[r²SCAN+rVV10] amorphous Si50B22Mg18Al10 oxynitride with 20% N (remark: a learned potential made the glass): harmonic lattice specific heat CV at 100 K = 0.261 J/g·K, harmonic lattice specific heat CV at 150 K = 0.427 J/g·K, harmonic lattice specific heat CV at 200 K = 0.569 J/g·K, harmonic lattice specific heat CV at 250 K = 0.688 J/g·K, harmonic lattice specific heat CV at 300 K = 0.788 J/g·K, harmonic lattice specific heat CV at 400 K = 0.937 J/g·K
[r²SCAN+rVV10] non-crystalline Si18.2Ge6.3Nb5Ga3.6O66.9 (remark: a learned potential made the glass): harmonic lattice specific heat CV at 100 K = 0.236 J/g·K, harmonic lattice specific heat CV at 150 K = 0.353 J/g·K, harmonic lattice specific heat CV at 200 K = 0.448 J/g·K, harmonic lattice specific heat CV at 250 K = 0.525 J/g·K, harmonic lattice specific heat CV at 300 K = 0.588 J/g·K, harmonic lattice specific heat CV at 400 K = 0.681 J/g·K
[r²SCAN+rVV10] amorphous Si33Ge17S50 (remark: a learned potential made the glass): harmonic lattice specific heat CV at 500 K = 0.619 J/g·K, harmonic lattice specific heat CV at 600 K = 0.632 J/g·K
[r²SCAN+rVV10] amorphous Zr64Y36 oxynitride with 20% N (remark: a learned potential made the glass): harmonic lattice specific heat CV at 100 K = 0.179 J/g·K, harmonic lattice specific heat CV at 150 K = 0.277 J/g·K, harmonic lattice specific heat CV at 200 K = 0.351 J/g·K, harmonic lattice specific heat CV at 250 K = 0.404 J/g·K, harmonic lattice specific heat CV at 300 K = 0.442 J/g·K, harmonic lattice specific heat CV at 400 K = 0.489 J/g·K
[r²SCAN+rVV10] amorphous In67Ga33 oxide (remark: a learned potential made the glass): harmonic lattice specific heat CV at 100 K = 0.176 J/g·K, harmonic lattice specific heat CV at 150 K = 0.255 J/g·K, harmonic lattice specific heat CV at 200 K = 0.315 J/g·K, harmonic lattice specific heat CV at 250 K = 0.360 J/g·K, harmonic lattice specific heat CV at 300 K = 0.392 J/g·K, harmonic lattice specific heat CV at 400 K = 0.432 J/g·K
[r²SCAN+rVV10] non-crystalline germanium-antimony-tellurium-sulfur (24 at.% Ge, 36 at.% Sb, 26 at.% Te and 14 at.% S) (remark: a learned potential made the glass): harmonic lattice specific heat CV at 500 K = 0.248 J/g·K, harmonic lattice specific heat CV at 600 K = 0.249 J/g·K
[DFT-r2SCAN] amorphous iron-tantalum-silicon-phosphorus (56 at.% Fe, 10 at.% Ta, 16 at.% Si and 18 at.% P) (remark: a learned potential made the glass): harmonic lattice specific heat CV at 100 K = 0.203 J/g·K, harmonic lattice specific heat CV at 150 K = 0.283 J/g·K, harmonic lattice specific heat CV at 200 K = 0.330 J/g·K, harmonic lattice specific heat CV at 250 K = 0.357 J/g·K, harmonic lattice specific heat CV at 300 K = 0.374 J/g·K, harmonic lattice specific heat CV at 400 K = 0.393 J/g·K
[r²SCAN+rVV10] 95HfO2-5GeO2 glass (mol%) (remark: a learned potential made the glass): harmonic lattice specific heat CV at 100 K = 0.116 J/g·K, harmonic lattice specific heat CV at 150 K = 0.172 J/g·K, harmonic lattice specific heat CV at 200 K = 0.217 J/g·K, harmonic lattice specific heat CV at 250 K = 0.250 J/g·K, harmonic lattice specific heat CV at 300 K = 0.275 J/g·K, harmonic lattice specific heat CV at 400 K = 0.307 J/g·K
[r²SCAN+rVV10] amorphous Ge38Sb29Se33 (remark: a learned potential made the glass): harmonic lattice specific heat CV at 100 K = 0.204 J/g·K, harmonic lattice specific heat CV at 150 K = 0.239 J/g·K, harmonic lattice specific heat CV at 200 K = 0.255 J/g·K, harmonic lattice specific heat CV at 250 K = 0.264 J/g·K, harmonic lattice specific heat CV at 300 K = 0.269 J/g·K, harmonic lattice specific heat CV at 400 K = 0.274 J/g·K
[DFT-r2SCAN] amorphous cobalt-zirconium (88 at.% Co and 12 at.% Zr) (remark: a learned potential made the glass): harmonic lattice specific heat CV at 100 K = 0.230 J/g·K, harmonic lattice specific heat CV at 150 K = 0.303 J/g·K, harmonic lattice specific heat CV at 200 K = 0.339 J/g·K, harmonic lattice specific heat CV at 250 K = 0.358 J/g·K, harmonic lattice specific heat CV at 300 K = 0.369 J/g·K, harmonic lattice specific heat CV at 400 K = 0.381 J/g·K
[r²SCAN+rVV10] amorphous Ge25Sb9Se61Te5 (remark: a learned potential made the glass): harmonic lattice specific heat CV at 100 K = 0.206 J/g·K, harmonic lattice specific heat CV at 150 K = 0.246 J/g·K, harmonic lattice specific heat CV at 200 K = 0.266 J/g·K, harmonic lattice specific heat CV at 250 K = 0.276 J/g·K, harmonic lattice specific heat CV at 300 K = 0.283 J/g·K, harmonic lattice specific heat CV at 400 K = 0.289 J/g·K
[r²SCAN+rVV10] non-crystalline Si3Te5S2 (remark: a learned potential made the glass): harmonic lattice specific heat CV at 100 K = 0.190 J/g·K, harmonic lattice specific heat CV at 150 K = 0.230 J/g·K, harmonic lattice specific heat CV at 200 K = 0.257 J/g·K, harmonic lattice specific heat CV at 250 K = 0.274 J/g·K, harmonic lattice specific heat CV at 300 K = 0.285 J/g·K, harmonic lattice specific heat CV at 400 K = 0.297 J/g·K
[r²SCAN+rVV10] non-crystalline germanium-silicon-selenium (28 at.% Ge, 36 at.% Si and 36 at.% Se) (remark: a learned potential made the glass): harmonic lattice specific heat CV at 500 K = 0.405 J/g·K, harmonic lattice specific heat CV at 600 K = 0.411 J/g·K
[DFT-r2SCAN] amorphous copper-lanthanum-titanium (64 at.% Cu, 23 at.% La and 13 at.% Ti) (remark: a learned potential made the glass): harmonic lattice specific heat CV at 100 K = 0.233 J/g·K, harmonic lattice specific heat CV at 150 K = 0.273 J/g·K, harmonic lattice specific heat CV at 200 K = 0.290 J/g·K, harmonic lattice specific heat CV at 250 K = 0.299 J/g·K, harmonic lattice specific heat CV at 300 K = 0.304 J/g·K, harmonic lattice specific heat CV at 400 K = 0.309 J/g·K
[r²SCAN+rVV10] non-crystalline Hf-doped ZnO (24 cation % Hf) (remark: a learned potential made the glass): harmonic lattice specific heat CV at 500 K = 0.454 J/g·K, harmonic lattice specific heat CV at 600 K = 0.466 J/g·K
[r²SCAN+rVV10] non-crystalline germanium-arsenic-selenium (13 at.% Ge, 31 at.% As and 56 at.% Se) (remark: a learned potential made the glass): harmonic lattice specific heat CV at 100 K = 0.220 J/g·K, harmonic lattice specific heat CV at 150 K = 0.265 J/g·K, harmonic lattice specific heat CV at 200 K = 0.288 J/g·K, harmonic lattice specific heat CV at 250 K = 0.300 J/g·K, harmonic lattice specific heat CV at 300 K = 0.307 J/g·K, harmonic lattice specific heat CV at 400 K = 0.314 J/g·K
[r²SCAN+rVV10] amorphous Si56Ge25Zn12Ti7 oxide (remark: a learned potential made the glass): harmonic lattice specific heat CV at 500 K = 0.779 J/g·K, harmonic lattice specific heat CV at 600 K = 0.823 J/g·K
[r²SCAN+rVV10] non-crystalline IGZO (In:Ga:Zn = 44:28:28) (remark: a learned potential made the glass): harmonic lattice specific heat CV at 100 K = 0.191 J/g·K, harmonic lattice specific heat CV at 150 K = 0.275 J/g·K, harmonic lattice specific heat CV at 200 K = 0.339 J/g·K, harmonic lattice specific heat CV at 250 K = 0.386 J/g·K, harmonic lattice specific heat CV at 300 K = 0.419 J/g·K, harmonic lattice specific heat CV at 400 K = 0.461 J/g·K
[DFT-r2SCAN] amorphous iron-cobalt-boron (67 at.% Fe, 12 at.% Co and 21 at.% B) (remark: a learned potential made the glass): harmonic lattice specific heat CV at 100 K = 0.228 J/g·K, harmonic lattice specific heat CV at 150 K = 0.329 J/g·K, harmonic lattice specific heat CV at 200 K = 0.391 J/g·K, harmonic lattice specific heat CV at 250 K = 0.430 J/g·K, harmonic lattice specific heat CV at 300 K = 0.456 J/g·K, harmonic lattice specific heat CV at 400 K = 0.485 J/g·K
[r²SCAN+rVV10] non-crystalline B15.8Si15Al4.1Zn2.6O62.5 (remark: a learned potential made the glass): harmonic lattice specific heat CV at 500 K = 1.01 J/g·K, harmonic lattice specific heat CV at 600 K = 1.08 J/g·K
[r²SCAN+rVV10] non-crystalline Si0.299B0.377N0.325:H (23 at.% H, density 1.845 g/cm³) (remark: a learned potential made the glass): harmonic lattice specific heat CV at 100 K = 0.282 J/g·K, harmonic lattice specific heat CV at 150 K = 0.462 J/g·K, harmonic lattice specific heat CV at 200 K = 0.630 J/g·K, harmonic lattice specific heat CV at 250 K = 0.780 J/g·K, harmonic lattice specific heat CV at 300 K = 0.911 J/g·K, harmonic lattice specific heat CV at 400 K = 1.12 J/g·K
[DFT-r2SCAN] amorphous iron-tantalum-silicon (64 at.% Fe, 20 at.% Ta and 16 at.% Si) (remark: a learned potential made the glass; some cells are partly ordered): harmonic lattice specific heat CV at 100 K = 0.176 J/g·K, harmonic lattice specific heat CV at 150 K = 0.236 J/g·K, harmonic lattice specific heat CV at 200 K = 0.268 J/g·K, harmonic lattice specific heat CV at 250 K = 0.287 J/g·K, harmonic lattice specific heat CV at 300 K = 0.298 J/g·K, harmonic lattice specific heat CV at 400 K = 0.309 J/g·K
[r²SCAN+rVV10] non-crystalline arsenic-selenium-sulfur (43 at.% As, 17 at.% Se and 40 at.% S) (remark: a learned potential made the glass): harmonic lattice specific heat CV at 500 K = 0.413 J/g·K, harmonic lattice specific heat CV at 600 K = 0.417 J/g·K
[r²SCAN+rVV10] non-crystalline Hf20.6Ba19O60.3 (remark: a learned potential made the glass): harmonic lattice specific heat CV at 100 K = 0.146 J/g·K, harmonic lattice specific heat CV at 150 K = 0.197 J/g·K, harmonic lattice specific heat CV at 200 K = 0.235 J/g·K, harmonic lattice specific heat CV at 250 K = 0.261 J/g·K, harmonic lattice specific heat CV at 300 K = 0.280 J/g·K, harmonic lattice specific heat CV at 400 K = 0.303 J/g·K
[r²SCAN+rVV10] amorphous B45N45H10 at 3.070 g/cm³ (remark: a learned potential made the glass; the glass is under strong stress): harmonic lattice specific heat CV at 100 K = 0.0843 J/g·K, harmonic lattice specific heat CV at 150 K = 0.225 J/g·K, harmonic lattice specific heat CV at 200 K = 0.404 J/g·K, harmonic lattice specific heat CV at 250 K = 0.597 J/g·K, harmonic lattice specific heat CV at 300 K = 0.784 J/g·K, harmonic lattice specific heat CV at 400 K = 1.11 J/g·K
[r²SCAN+rVV10] non-crystalline IGTO (Sn:Ga:In = 65:29:6) (remark: a learned potential made the glass): harmonic lattice specific heat CV at 500 K = 0.469 J/g·K, harmonic lattice specific heat CV at 600 K = 0.486 J/g·K
[r²SCAN+rVV10] non-crystalline (La0.54Y0.24Al0.22)2O3 (remark: a learned potential made the glass): harmonic lattice specific heat CV at 500 K = 0.452 J/g·K, harmonic lattice specific heat CV at 600 K = 0.464 J/g·K
[r²SCAN+rVV10] amorphous Hf48Sr22La20Ba10 oxide (remark: a learned potential made the glass): harmonic lattice specific heat CV at 100 K = 0.150 J/g·K, harmonic lattice specific heat CV at 150 K = 0.210 J/g·K, harmonic lattice specific heat CV at 200 K = 0.253 J/g·K, harmonic lattice specific heat CV at 250 K = 0.283 J/g·K, harmonic lattice specific heat CV at 300 K = 0.304 J/g·K, harmonic lattice specific heat CV at 400 K = 0.330 J/g·K
[r²SCAN+rVV10] non-crystalline SiN0.075 (density 2.336 g/cm³) (remark: a learned potential made the glass): harmonic lattice specific heat CV at 100 K = 0.288 J/g·K, harmonic lattice specific heat CV at 150 K = 0.456 J/g·K, harmonic lattice specific heat CV at 200 K = 0.580 J/g·K, harmonic lattice specific heat CV at 250 K = 0.666 J/g·K, harmonic lattice specific heat CV at 300 K = 0.726 J/g·K, harmonic lattice specific heat CV at 400 K = 0.798 J/g·K
[r²SCAN+rVV10] amorphous Sb17Te51Se32 (remark: a learned potential made the glass): harmonic lattice specific heat CV at 500 K = 0.222 J/g·K, harmonic lattice specific heat CV at 600 K = 0.223 J/g·K
[r²SCAN+rVV10] non-crystalline IGTO (In:Ga:Sn = 58:30:12) (remark: a learned potential made the glass): harmonic lattice specific heat CV at 100 K = 0.173 J/g·K, harmonic lattice specific heat CV at 150 K = 0.252 J/g·K, harmonic lattice specific heat CV at 200 K = 0.313 J/g·K, harmonic lattice specific heat CV at 250 K = 0.358 J/g·K, harmonic lattice specific heat CV at 300 K = 0.390 J/g·K, harmonic lattice specific heat CV at 400 K = 0.431 J/g·K
[r²SCAN+rVV10] non-crystalline germanium-tellurium-selenium (18 at.% Ge, 44 at.% Te and 38 at.% Se) (remark: a learned potential made the glass): harmonic lattice specific heat CV at 100 K = 0.189 J/g·K, harmonic lattice specific heat CV at 150 K = 0.217 J/g·K, harmonic lattice specific heat CV at 200 K = 0.230 J/g·K, harmonic lattice specific heat CV at 250 K = 0.237 J/g·K, harmonic lattice specific heat CV at 300 K = 0.241 J/g·K, harmonic lattice specific heat CV at 400 K = 0.245 J/g·K